{"compound": "Ni3Si8O19", "space_group": "P1, triclinic", "method": "r²SCAN+U", "remark": "the magnetic order is undecided", "total magnetic moment per formula unit [μB]": 6.0}
{"compound": "NaPrSe2", "space_group": "R-3m, rhombohedral", "method": "GAM", "remark": "other calculations of this phase find no net moment", "total magnetic moment per formula unit [μB]": 2.0}
{"compound": "PbCr4S8", "space_group": "C2/m, monoclinic", "method": "DFT-r2SCAN", "total magnetic moment [μB per formula unit]": 10.00}
{"compound": "Ni2GaO4", "space_group": "Fd-3m", "method": "DFT-r2SCAN", "net magnetic moment [μB per formula unit]": 3.00}